Computed values

Crystal & Symmetry & System & Functional & Remark & Result \\
\hline
rhombohedral Ga₄CdAs₄S & No. 160 & positive charge carriers (holes) & HSE06 + spin-orbit coupling & - & thermopower at 600 K for a doping level of 1e+18 cm⁻³ 478 uV/K; thermopower at 600 K for a doping level of 1e+19 cm⁻³ 286 uV/K; thermopower at 600 K for a doping level of 1e+20 cm⁻³ 137 uV/K; thermopower at 600 K for a doping level of 1e+21 cm⁻³ 59 uV/K \\
ScRbS₂ & - & (112̄0) surface slab, ca. 10 Å thick & HSE06 & - & ionisation energy 4.79 eV \\
orthorhombic Cu₂La₂O₅ & No. 46 & - & r2SCAN & - & logarithmic derivative of the magnetic moment with respect to volume 0.91; bulk modulus (K) 144 GPa \\
defect chalcopyrite CdGa2Se4 & I-4 & holes & HSE06 + spin-orbit coupling & - & thermopower at 900 K for a doping level of 1e+18 cm⁻³ 716 uV/K; thermopower at 900 K for a doping level of 1e+19 cm⁻³ 518 uV/K; thermopower at 900 K for a doping level of 1e+20 cm⁻³ 324 uV/K; thermopower at 900 K for a doping level of 1e+21 cm⁻³ 152 uV/K \\
trigonal PdZn₂F₆ & No. 162 & - & r2SCAN & - & bulk-to-shear modulus ratio 3.03; speed of sound (longitudinal) 5.22 km/s; transverse speed of sound 2.50 km/s; average elastic wave velocity vm 2.81 km/s; Debye temperature 363 K; minimum lattice contribution to the thermal conductivity 1.1 W m⁻¹ K⁻¹ \\
Ag3Sn2Ge3P6 & I-43m & Ag vacancy & DD-RSH-CAM & - & (0/1-) thermodynamic transition level above the valence band edge 0.02 eV; (0/1-) thermodynamic transition level below the conduction band edge 0.38 eV \\
orthorhombic Cu₂Cs₃Br₅ & No. 62 & - & r2SCAN+rVV10 & - & per-axis rms displacement of Cs atoms from equilibrium at 0 K 0.053 Å; per-axis rms displacement of Cu atoms from equilibrium at 0 K 0.063 Å; per-axis rms displacement of Br atoms from equilibrium at 0 K 0.058 Å \\
monoclinic VRbP₂S₇ & No. 5 & - & r2SCAN+rVV10 & - & F_vib(50 K) 46 meV atom⁻¹; F_vib(100 K) 42 meV atom⁻¹; F_vib(200 K) 26 meV atom⁻¹; F_vib(298 K) 0.0 meV atom⁻¹; F_vib(600 K) -118 meV atom⁻¹; F_vib(1000 K) -333 meV atom⁻¹ \\
SrSnBr4 & C2/m & - & r2SCAN+rVV10 shifted to the HSE06 gap & - & RI (long-wavelength limit) 2.03; high-frequency relative permittivity 4.11; refractive index at a wavelength of 589 nm 2.12; long-wavelength Δn 0.087; birefringence (λ = 589 nm) 0.098; Abbe number 15 \\
rhombohedral Sn₂Na₄Sb₂IBr & No. 160 & temperature: 300 & r2SCAN+rVV10 & - & κL,c(300 K) from DFT (r2SCAN) + phonon BTE 0.58 W m⁻¹ K⁻¹ \\
triclinic In₂Tl₂Br₅Cl & No. 1 & - & PBEsol & doubtful & conduction-band effective mass 0.39 m_0 \\
monoclinic Sn₅Al₂Ca₄ & No. 10 & - & r2SCAN & - & N_3d(EF) of Ca in states/(eV·Ca atom) 0.22; N_3p(EF) of Al in states/(eV·Al atom) 0.21; N_5s(EF) of Sn in states/(eV·Sn atom) 0.040; N_5p(EF) of Sn in states/(eV·Sn atom) 0.27 \\
hexagonal V₄GeC₂As & No. 187 & - & r2SCAN & - & V 3d orbital occupancy per atom 3.9; barycentre of the filled part of the V 3d band referenced to the Fermi energy -2.91 eV; Ge 4s orbital occupancy per atom 1.5; barycentre of the filled part of the Ge 4s band referenced to the Fermi energy -9.11 eV; Ge 4p orbital occupancy per atom 2.9; barycentre of the filled part of the Ge 4p band referenced to the Fermi energy -3.72 eV \\
monoclinic CsHTe & No. 11 & - & SG4 & - & lowest zone-centre optic mode frequency (negative when imaginary) 15.55 cm-1 \\
GdB4 & P4/mbm & - & r2SCAN & - & reflectivity for light of wavelength 450 nm 30 %; reflectivity for light of wavelength 550 nm 35 %; reflectivity for light of wavelength 633 nm 39 %; reflectivity for light of wavelength 650 nm 41 % \\
trigonal ZrZnCl₆ & No. 163 & - & r2SCAN+rVV10 & - & distance to the convex hull 8 meV atom⁻¹; crystal binding energy relative to isolated atoms 3.82 eV per atom; density ρ 3.09 g/cm^3 \\